CuBaSi2P3 (P2_1/m, No. 11) by HSE06 with spin–orbit coupling → S (undoped, 600 K) -205 μV K⁻¹, S (undoped, 900 K) -147 μV K⁻¹
ordered Sn0.75Ge0.25O2 (Immm, No. 71) by r2SCAN with spin–orbit coupling → S (undoped, 900 K) -805 μV K⁻¹
Zn4NaAs3 (R-3m, No. 166) by r2SCAN with spin–orbit coupling (remark: The undoped crystal's own electrons and holes change the coefficient by 10 μV/K or more up to 10¹⁹ per cm³ at 600 K and up to 10²⁰ at 900 K, and the second set's often at heavier doping and lower temperature too. Those values, of which some even have their sign reversed, hang on the gap, and on giving electrons and holes the same relaxation time. r2SCAN usually makes a gap too narrow. HSE06 gives these bands a gap of 0.66 eV) → S (undoped, 300 K) -176 μV K⁻¹, S (undoped, 600 K) -199 μV K⁻¹, S (undoped, 900 K) -179 μV K⁻¹
ordered ZrSe0.5S1.5 (C2/m, No. 12) by HSE06 with spin–orbit coupling → S (undoped, highest-σ direction, 900 K) -84 μV K⁻¹, thermopower S at 600 K (undoped, direction of second-highest electrical conductivity) -430 μV K⁻¹, thermopower S at 900 K (undoped, direction of second-highest electrical conductivity) -374 μV K⁻¹, Seebeck coeff. (intrinsic, 3rd most conductive direction, 600 K) -275 μV K⁻¹, Seebeck coeff. (intrinsic, 3rd most conductive direction, 900 K) -156 μV K⁻¹
BaAgAs (P63/mmc) by HSE06 with spin–orbit coupling → S (undoped, 600 K) 149 μV K⁻¹, S (undoped, 900 K) 127 μV K⁻¹
RhNiP (P4/nmm, No. 129) by r2SCAN with spin–orbit coupling (remark: The undoped crystal's own electrons and holes change the coefficient by 10 μV/K or more up to 10²¹ per cm³ at 300 K, up to 10²¹ at 600 K and up to 10²¹ at 900 K, and the second set's often at heavier doping and lower temperature too. Those values, of which some even have their sign reversed, hang on the overlap, and on giving electrons and holes the same relaxation time. r2SCAN can close a real gap) → S (undoped, 300 K) -6 μV K⁻¹, S (undoped, 600 K) -11 μV K⁻¹, S (undoped, 900 K) -16 μV K⁻¹
Zr2Al4C5 (R-3m) by HSE06 with spin–orbit coupling → Seebeck tensor component S_aa at 300 K without doping -12 μV K⁻¹, Seebeck tensor component S_aa at 600 K without doping -21 μV K⁻¹, Seebeck tensor component S_aa at 900 K without doping -25 μV K⁻¹, undoped c-axis Seebeck coefficient at 300 K 1 μV K⁻¹, undoped c-axis Seebeck coefficient at 600 K 5 μV K⁻¹, undoped c-axis Seebeck coefficient at 900 K 16 μV K⁻¹
OsSc3C4 (C2/m, No. 12) by r2SCAN with spin–orbit coupling (remark: The undoped crystal's own electrons and holes change the coefficient by 10 μV/K or more up to 10²¹ per cm³ at 300 K, up to 10²¹ at 600 K and up to 10²¹ at 900 K, and the second set's often at heavier doping and lower temperature too. Those values hang on the overlap, and on giving electrons and holes the same relaxation time. r2SCAN can close a real gap. HSE06 gives these bands no gap) → S (undoped, 300 K) 15 μV K⁻¹, S (undoped, 600 K) 23 μV K⁻¹, S (undoped, 900 K) 24 μV K⁻¹
MgBeSi2As4 (I-4) by HSE06 with spin–orbit coupling → Seebeck tensor component S_aa at 900 K without doping -293 μV K⁻¹, undoped c-axis Seebeck coefficient at 900 K -82 μV K⁻¹
Ge3TeSe2 (P3m1, No. 156) by HSE06 with spin–orbit coupling → S (undoped, 300 K) -167 μV K⁻¹, S (undoped, 600 K) -125 μV K⁻¹, S (undoped, 900 K) -93 μV K⁻¹
InPt5As (P4/mmm, No. 123) by r2SCAN with spin–orbit coupling (remark: The undoped crystal's own electrons and holes change the coefficient by 10 μV/K or more up to 10²⁰ per cm³ at 300 K, up to 10²¹ at 600 K and up to 10²¹ at 900 K, and the second set's often at heavier doping and lower temperature too. Those values, of which some even have their sign reversed, hang on the overlap, and on giving electrons and holes the same relaxation time. r2SCAN can close a real gap. HSE06 gives these bands no gap) → Seebeck tensor component S_aa at 300 K without doping -2 μV K⁻¹, Seebeck tensor component S_aa at 600 K without doping -2 μV K⁻¹, Seebeck tensor component S_aa at 900 K without doping -3 μV K⁻¹, undoped c-axis Seebeck coefficient at 300 K -4 μV K⁻¹, undoped c-axis Seebeck coefficient at 600 K -9 μV K⁻¹, undoped c-axis Seebeck coefficient at 900 K -16 μV K⁻¹
Zr2RuPdSb2 (I-42d) by r2SCAN with spin–orbit coupling (remark: The undoped crystal's own electrons and holes change the coefficient by 10 μV/K or more up to 10¹⁹ per cm³ at 900 K, and the second set's often at heavier doping and lower temperature too. Those values hang on the gap, and on giving electrons and holes the same relaxation time. HSE06 gives these bands a gap of 1.14 eV) → Seebeck tensor component S_aa at 600 K without doping -79 μV K⁻¹, Seebeck tensor component S_aa at 900 K without doping -85 μV K⁻¹, undoped c-axis Seebeck coefficient at 600 K 115 μV K⁻¹, undoped c-axis Seebeck coefficient at 900 K 46 μV K⁻¹